| crystal | space group | method | result |
|---|---|---|---|
| CsLaTa2O7 | P4/mmm | DFT-r2SCAN | EFG V_zz (Cs) 2.17 ×10²¹ V/m²; EFG asymmetry parameter η at the Cs site 0.00; magnitude of C_Q(Cs) 0.180 MHz; highest zero-field quadrupole resonance frequency of the Cs nuclei 0.039 MHz; EFG V_zz (La) 3.33 ×10²¹ V/m²; EFG asymmetry parameter η at the La site 0.00 |
| AgCuPd₄ | P4/mmm, tetragonal | DFT-r2SCAN | EFG V_zz (Cu) -0.54 ×10²¹ V/m²; EFG asymmetry parameter η at the Cu site 0.00; magnitude of C_Q(Cu) 2.85 MHz; highest zero-field quadrupole resonance frequency of the Cu nuclei 1.43 MHz; EFG V_zz (Ag) -1.55 ×10²¹ V/m²; EFG asymmetry parameter η at the Ag site 0.00 |
| ZnBa₂Ge₂ | C2/m, monoclinic | DFT-r2SCAN | EFG V_zz (Zn) 8.30 ×10²¹ V/m²; EFG asymmetry parameter η at the Zn site 0.11; magnitude of C_Q(Zn) 24.5 MHz; highest zero-field quadrupole resonance frequency of the Zn nuclei 7.33 MHz |
| Zn₃Rh₄Mg | R-3m, rhombohedral | DFT-r2SCAN | EFG V_zz (Mg) 0.08 ×10²¹ V/m²; EFG asymmetry parameter η at the Mg site 0.00; magnitude of C_Q(Mg) 0.362 MHz; highest zero-field quadrupole resonance frequency of the Mg nuclei 0.108 MHz |
| Ni₄HoP₂ | P4₂/mnm, tetragonal | DFT-r2SCAN | EFG V_zz (Ni) -1.56 ×10²¹ V/m²; EFG asymmetry parameter η at the Ni site 0.24; magnitude of C_Q(Ni) 6.12 MHz; highest zero-field quadrupole resonance frequency of the Ni nuclei 3.09 MHz; EFG V_zz (P) 2.37 ×10²¹ V/m²; EFG asymmetry parameter η at the P site 0.71 |
| Rb₄P₂O₇ | P6₃/mmc, hexagonal | DFT-r2SCAN | EFG V_zz (P) 7.42 ×10²¹ V/m²; EFG asymmetry parameter η at the P site 0.00 |
| MnP₂O₇ | P-1, triclinic | r²SCAN+U | EFG V_zz (Mn) -0.67 ×10²¹ V/m²; EFG asymmetry parameter η at the Mn site 0.12; magnitude of C_Q(Mn) 5.32 MHz; highest zero-field quadrupole resonance frequency of the Mn nuclei 1.59 MHz |
| V₂CuS₄ | F-43m, cubic | DFT-r2SCAN | EFG V_zz (V) -1.57 ×10²¹ V/m²; EFG asymmetry parameter η at the V site 0.00; magnitude of C_Q(V) 1.97 MHz; highest zero-field quadrupole resonance frequency of the V nuclei 0.423 MHz |
| Nb₂BiO₆ | C2/m, monoclinic | DFT-r2SCAN | EFG V_zz (Bi) 18.7 ×10²¹ V/m²; EFG asymmetry parameter η at the Bi site 0.42; magnitude of C_Q(Bi) 190 MHz; highest zero-field quadrupole resonance frequency of the Bi nuclei 31.3 MHz; EFG V_zz (Nb) 4.76 ×10²¹ V/m²; EFG asymmetry parameter η at the Nb site 0.12 |
| BeCs₂F₄ | Pnma, orthorhombic | DFT-r2SCAN | EFG V_zz (Be) -0.048 ×10²¹ V/m²; EFG asymmetry parameter η at the Be site 0.91; magnitude of C_Q(Be) 0.062 MHz; highest zero-field quadrupole resonance frequency of the Be nuclei 0.035 MHz |
| MnZnMgSiO₆ | Cmce, orthorhombic | r²SCAN+U | EFG V_zz (Si) -0.40 ×10²¹ V/m²; EFG asymmetry parameter η at the Si site 0.02 |
| L12 Cu₃Pd | Pm-3m, cubic | DFT-r2SCAN | EFG V_zz (Pd) 0.00 ×10²¹ V/m²; EFG V_zz (Cu) 2.78 ×10²¹ V/m²; EFG asymmetry parameter η at the Cu site 0.00; magnitude of C_Q(Cu) 14.8 MHz; highest zero-field quadrupole resonance frequency of the Cu nuclei 7.40 MHz |
| K4ReO4 | C2/m | DFT-r2SCAN | EFG V_zz (Re) 74.3 ×10²¹ V/m²; EFG asymmetry parameter η at the Re site 0.49; magnitude of C_Q(Re) 3483 MHz; highest zero-field quadrupole resonance frequency of the Re nuclei 1002 MHz; EFG V_zz (O) 4.78 ×10²¹ V/m²; EFG asymmetry parameter η at the O site 0.50 |
| C₁₀H₆Br₂Cl₂CuF₂N₂ | P2₁/c, monoclinic | r²SCAN+rVV10 | EFG V_zz (Cu) -4.99 ×10²¹ V/m²; EFG asymmetry parameter η at the Cu site 0.23; magnitude of C_Q(Cu) 26.5 MHz; highest zero-field quadrupole resonance frequency of the Cu nuclei 13.4 MHz; EFG V_zz (N) -5.55 ×10²¹ V/m²; EFG asymmetry parameter η at the N site 0.17 |
| FeNi2AuN | P4/mmm | DFT-r2SCAN | EFG V_zz (Fe) -4.01 ×10²¹ V/m²; EFG asymmetry parameter η at the Fe site 0.00; EFG V_zz (Ni) 3.63 ×10²¹ V/m²; EFG asymmetry parameter η at the Ni site 0.57; magnitude of C_Q(Ni) 14.2 MHz; highest zero-field quadrupole resonance frequency of the Ni nuclei 7.49 MHz |
| LaRhIrGe2 | P4/nmm | DFT-r2SCAN | EFG V_zz (La) 5.37 ×10²¹ V/m²; EFG asymmetry parameter η at the La site 0.00; magnitude of C_Q(La) 26.7 MHz; highest zero-field quadrupole resonance frequency of the La nuclei 5.73 MHz; EFG asymmetry parameter η at the Rh site 0.00 |